First-principles data

| Crystal | Symmetry | Functional | Hyperbolic spectral bandwidth Δ(ħω) [eV] | Mean interband ε″ (800–2500 nm) |
|---|---|---|---|---|
| CaIn4Sn | #63 | DFT (r2SCAN) | 0.00 | 83 |
| V2Mo8Al | #12 | DFT (r2SCAN) | 0.00 | 72 |
| La3MgRh | #12 | DFT (r2SCAN) | 0.00 | 42 |
| Ba3Pd4In4 | #71 | DFT (r2SCAN) | 0.00 | 27 |
| Sc4Ni3Cu | P4/mmm | DFT (r2SCAN) | 0.00 | 18 |
| Ag3Zn7Al2 | #10 | DFT (r2SCAN) | 0.00 | 72 |
| CaAu5Ga2 | #71 | DFT (r2SCAN) | 0.00 | 42 |
| MgSn3 | #194 | DFT (r2SCAN) | 0.00 | 89 |
| MgCo2B2 | #70 | DFT (r2SCAN) | 0.20 | 29 |
| Sc2IrGa8 | #123 | DFT (r2SCAN) | 0.00 | 37 |
| Sr2MgAg3 | #8 | DFT (r2SCAN) | 0.00 | 30 |
| CuPtS2 | #53 | DFT (r2SCAN) | 0.00 | 3.8 |
| La2Cu3Ge | #69 | DFT (r2SCAN) | 0.00 | 40 |
| La5Se5S2 | C2/m | r²SCAN+rVV10 | 0.28 | 2.8 |
| YMgZn11 | #12 | DFT (r2SCAN) | 0.00 | 50 |
| Sc2PdZn6 | #12 | DFT (r2SCAN) | 0.00 | 51 |
| Sc5Zr4Zn | P4/mmm | DFT (r2SCAN) | 0.00 | 44 |
| YAg2Ga2 | I4/mmm | DFT (r2SCAN) | 0.00 | 24 |
| Zr6FeGe2 | #189 | DFT (r2SCAN) | 0.00 | 43 |
| PtZn8Ga2 | C2/m | DFT (r2SCAN) | 0.00 | 71 |
| Sr2Ga2Al | #12 | DFT (r2SCAN) | 0.00 | 24 |
| Ba2Au3Zn4In | #115 | DFT (r2SCAN) | 0.00 | 39 |
| DyMgPd | #189 | DFT (r2SCAN) | 0.00 | 43 |
| MgAuZn | P63/mmc | DFT (r2SCAN) | 0.00 | 43 |
| SnBi2As3 | #139 | r²SCAN+rVV10 | 0.00 | 136 |
| Y2NiPt3In2 | #156 | DFT (r2SCAN) | 0.00 | 36 |
| La2Al17 | #166 | DFT (r2SCAN) | 0.00 | 99 |
| Mo2Rh | #139 | DFT (r2SCAN) | 0.00 | 54 |
| TaRhGa | #194 | DFT (r2SCAN) | 0.00 | 30 |
| Ti2NbSi | #123 | DFT (r2SCAN) | 0.00 | 39 |
| Zr2Ni3Zn | #194 | DFT (r2SCAN) | 0.00 | 54 |
| Y5Rh4Sn | #123 | DFT (r2SCAN) | 0.00 | 40 |